{"compound": "(010) AgMgNiF6 surface", "space_group": "C2/c, monoclinic", "system": "Mg-terminated, with 2 F and NiF2 beneath", "method": "r2SCAN+U", "surface formation energy [J/m^2]": 0.7}
{"compound": "(110) inverse spinel Zn2SnO4 surface", "space_group": "P4122, tetragonal", "system": "terminated by a half-occupied layer of Zn, with ZnO beneath", "method": "r2SCAN meta-GGA", "surface formation energy [J/m^2]": 1.2}
{"compound": "Rb2WO3(TeO3)", "space_group": "P-43m, cubic", "system": "(111) surface", "method": "r2SCAN meta-GGA", "remark": "may be polar", "surface formation energy [J/m^2]": 0.6}
{"compound": "Cs2CuVTe4", "space_group": "Fddd", "system": "(001) surface", "method": "r2SCAN+rVV10", "surface formation energy [J/m^2]": 0.2}